Simulation summary

learned potential, on a structure that it relaxed and DFT didn't gives the (001) face of WGe2 (I4/mmm) (slab: large) a MLIP adsorption energy of H (MLIP-relaxed structure, no DFT relaxation) of -0.25 eV, an adsorption energy of CO predicted by a machine-learned interatomic potential on its own optimized structure, with no DFT optimization of -0.45 eV and a MLIP adsorption energy of H relative to that of CO (MLIP-relaxed structure, no DFT relaxation) of 0.20 eV.